formula, space group, system, theory, result
Bi2CaO4, C2/m, at 300 K, r2SCAN+rVV10, "median phonon group velocity (heat-carrying modes, minimum-κ direction) 1.5 km/s; median relaxation time of heat-carrying phonons along the lowest-κ direction 22 ps"
SnCaTeO6, P312, at 300 K, DFT (r2SCAN), median group velocity of heat-carrying phonons along the direction of highest thermal conductivity 2.6 km/s; median lifetime of the phonons responsible for heat conduction along the easiest heat-flow direction 13 ps